First-principles data

| Crystal | Space group | Theory | Remark | Result |
|---|---|---|---|---|
| SrLuZn2Si2 | P-3m1 | r2SCAN | - | unit-cell volume (6 atoms) 125.9 Å³; volume per atom 20.99 Å³ |
| Cs2KMoBr6 | Fm-3m | PBEsol | - | unit-cell volume 1431 Å³; number of atoms in the cell 40 |
| Hf3N4 | Pnma | r2SCAN+rVV10 | - | unit-cell volume (Z = 4) 318.9 Å³ |
| Nb2Ga3Pd3 | C222, no. 21 | r2SCAN+SOC | - | unit-cell volume 249.7 Å³; number of formula units Z 2; volume per atom 15.61 Å³ |
| ordered Al0.75Ga0.25N | Amm2, no. 38 | MACE-MPA-0 (machine-learned potential) | - | unit-cell volume (16 atoms) 181.9 Å³; volume per atom 11.37 Å³ |
| SrPtH4 | Immm | vdW-DF3-opt1 | - | unit-cell volume 142.1 Å³; number of formula units Z 2; volume per atom 11.84 Å³ |
| HfMnPd6 | P4/mmm | PBEsol | - | unit-cell volume 119.1 Å³; number of formula units Z 1; volume per atom 14.88 Å³ |
| KHgF3 | Pm-3m, no. 221 | r2SCAN | - | unit-cell volume 92.25 Å³; number of formula units Z 1 |
| TiGe2S2O4 | P1 | PBE+U | - | unit-cell volume (9 atoms) 164.1 Å³ |
| Lu4FeCd3 | P4/mmm, no. 123 | PET-OMat-S (machine-learned potential) | doubtful: it relaxed to a cell whose proportions differ from the given one's by over 8% | unit-cell volume 183.7 Å³; number of formula units Z 1 |
| Mo4Cr4Re4Si23 | C2, no. 5 | r2SCAN | - | unit-cell volume (70 atoms) 898.1 Å³ |
| ZnTa2O6 | P42/mnm | RPBE | - | unit-cell volume (18 atoms) 217.8 Å³; volume per atom 12.10 Å³ |
| monoclinic Ag2Mo2O7 | - | r2SCAN | - | unit-cell volume 593.1 Å³; number of atoms in the cell 44 |
| cotunnite (PbCl2) | Pnma | HSE06+D3 | - | unit-cell volume 305.5 Å³; number of atoms in the cell 12 |
| Rb3NbSe2Te2 | Fmm2, no. 42 | PBEsol | - | unit-cell volume (32 atoms) 1236 Å³ |
| W2VSi6 | C222, no. 21 | PET-OMat-S (machine-learned potential) | - | unit-cell volume (18 atoms) 240.4 Å³ |